r²SCAN run on tetragonal SnRu8 in I4/mmm finished: density of states within about 0.2 eV of the Fermi energy = 0.801 states/eV per atom
HISS run on LuTa2Ru3 in P4/mmm finished: density of states within about 0.2 eV of the Fermi energy = 0.383 states/eV per atom
HSE run on tetragonal Pt3MoSi2 in P4/mmm finished: density of states within about 0.2 eV of the Fermi energy = 0.473 states/eV per atom
TASK run on Au3Zn2Al in Cmmm, at 5 GPa finished: density of states within about 0.2 eV of the Fermi energy = 0.205 states/eV per atom
r²SCAN run on Mg2RhIn in Cmcm, +2.4% shear strain between [001] and [010] finished: density of states within about 0.2 eV of the Fermi energy = 0.406 states/eV per atom, ΔE vs. the undeformed cell = 1.405 meV per atom, τ = 0.993 GPa
BEEF-vdW run on trigonal Ga2Co2Se5 in P-3m1, in the Mn2Ga2Se5 lattice finished: density of states within about 0.2 eV of the Fermi energy = 0.416 states/eV per atom, maximum local spin moment = 1.121 μB
r²SCAN run on orthorhombic TaSiCSn in Pmm2, in the PbSiCSn lattice (remark: doubtful) finished: density of states within about 0.2 eV of the Fermi energy = 0.807 states/eV per atom
GGA-PBEsol run on orthorhombic Mo2W4Nb in Fmm2, (010) slab, film thickness 8.9 Å finished: density of states within about 0.2 eV of the Fermi energy = 0.769 states/eV per atom
N12 run on trigonal Bi4In2CuAu in P3m1, +1% (0001) biaxial strain, out-of-plane dimension fixed finished: density of states within about 0.2 eV of the Fermi energy = 0.512 states/eV per atom
OFR2 run on D0a Ni3Ta finished: density of states within about 0.2 eV of the Fermi energy = 0.618 states/eV per atom
r²SCAN run on tetragonal Al5Pt2Ti in I4/mmm, uniaxial strain ∥ [100]: +2.4% finished: density of states within about 0.2 eV of the Fermi energy = 0.282 states/eV per atom, ΔE vs. the undeformed cell = 4.778 meV per atom, stress along the uniaxial loading direction (positive for tension) = 4.242 GPa
r2SCAN+D3(BJ)-ATM run on orthorhombic Y4La in Cmmm finished: density of states within about 0.2 eV of the Fermi energy = 1.533 states/eV per atom, E − E(R-3m) = -9.46 meV per atom
DFT-LDA run on trigonal ZrHf2Se4Te2 in P-3m1 finished: density of states within about 0.2 eV of the Fermi energy = 0.204 states/eV per atom
optPBE-vdW run on monoclinic Hf5Se3S in Cm finished: density of states within about 0.2 eV of the Fermi energy = 0.475 states/eV per atom
GGA-PBEsol run on orthorhombic CuZrLa in Cmcm finished: density of states within about 0.2 eV of the Fermi energy = 1.006 states/eV per atom
rSCAN run on ScAuZnAl in F-43m finished: density of states within about 0.2 eV of the Fermi energy = 0.273 states/eV per atom, mean carrier speed at the Fermi energy = 8.780 10⁵ m/s
r²SCAN run on hexagonal InTaS2 in P-6m2, uniaxial strain ∥ [0001]: -1.2% finished: density of states within about 0.2 eV of the Fermi energy = 0.320 states/eV per atom, mean carrier speed at the Fermi energy = 5.207 10⁵ m/s, free-carrier plasma energy averaged over all directions = 3.559 eV, free-carrier plasma energy in the ab plane = 3.870 eV, c-axis unscreened plasma energy = 2.837 eV, direction-averaged ρλ = 23.00 10⁻¹⁶ Ω m²
r2SCAN+rVV10 run on monoclinic InTeCl (indium telluride chloride) in C2/m, in the RhTeCl lattice finished: density of states within about 0.2 eV of the Fermi energy = 0.108 states/eV per atom
optB88-vdW run on trigonal TaSnTiTe6 in P3m1 finished: density of states within about 0.2 eV of the Fermi energy = 0.606 states/eV per atom
rev-vdW-DF2 run on hexagonal PbAgLa in P63mc finished: density of states within about 0.2 eV of the Fermi energy = 0.200 states/eV per atom
optB86b-vdW run on IrSnSe4 in C2/m, -0.8% biaxial strain in the (100) plane finished: density of states within about 0.2 eV of the Fermi energy = 0.654 states/eV per atom
SCAN run on tetragonal SnHf2 in I4/mcm (remark: doubtful) finished: density of states within about 0.2 eV of the Fermi energy = 0.330 states/eV per atom
HSE12s run on cubic AlNiRhTi in F-43m finished: density of states within about 0.2 eV of the Fermi energy = 0.603 states/eV per atom, mean carrier speed at the Fermi energy = 3.937 10⁵ m/s
r²SCAN run on La2InAl in P4/mmm finished: density of states within about 0.2 eV of the Fermi energy = 0.437 states/eV per atom, mean carrier speed at the Fermi energy = 3.969 10⁵ m/s
HSE run on In3Pd2, (100) surface slab, t ≈ 11 Å, outermost In atoms replaced with Mg finished: density of states within about 0.2 eV of the Fermi energy = 0.292 states/eV per atom
GGA-PBEsol run on orthorhombic CuPt2Co2 in Imm2, (110) slab, film thickness 6.4 Å finished: density of states within about 0.2 eV of the Fermi energy = 1.053 states/eV per atom, spin polarization ratio near the Fermi energy = -61.98 %, maximum local spin moment = 1.924 μB
vdW-DF3-opt2 run on α-Sn in Fd-3m, +6.75% shear strain between [110] and [001] finished: density of states within about 0.2 eV of the Fermi energy = 0.099 states/eV per atom
HISS run on trigonal AgIr2Mg6 in P-3m1 finished: density of states within about 0.2 eV of the Fermi energy = 0.354 states/eV per atom
r²SCAN run on tetragonal PbTi2Zr2Sb in I4mm finished: density of states within about 0.2 eV of the Fermi energy = 0.785 states/eV per atom
r2SCAN+SOC run on InAlB2Sb4 in Pmm2 finished: density of states within about 0.2 eV of the Fermi energy = 0.038 states/eV per atom
r2SCAN+rVV10 run on cubic AlIrMn2 in F-43m, (110) slab, film thickness 6.2 Å finished: density of states within about 0.2 eV of the Fermi energy = 0.395 states/eV per atom, spin polarization ratio near the Fermi energy = -8.97 %, maximum local spin moment = 4.139 μB
r²SCAN run on Zr4Cd in C2/m finished: density of states within about 0.2 eV of the Fermi energy = 0.980 states/eV per atom